Laboratory data

Measurements on HfNbTaTiV (bcc) yield a Sommerfeld coefficient of 42 mJ/(mol K²). By experiment, one obtains for Ta0.40W0.60 (Im-3m, A2 (bcc)) a Sommerfeld coefficient of 1.6 mJ/(mol K²). Measurements on Nb0.5Mo0.5 (Im-3m, bcc) yield a Sommerfeld coefficient of 2 mJ/(mol K²). By experiment, one obtains for UPt3 (C/T extrapolated to 0 K) a Sommerfeld coefficient of 448 mJ/(mol K²). Measurements on Ba0.6K0.4BiO3 (normal state, observed above Tc) yield a Sommerfeld coefficient of 1.5 mJ/(mol K²). By experiment, one obtains for Hg (solid) a Sommerfeld coefficient of 1.9 mJ/(mol K²). By experiment, one obtains for Cu a Sommerfeld coefficient of 0.7 mJ/(mol K²). By experiment, one obtains for NbV a Sommerfeld coefficient of 16 mJ/(mol K²).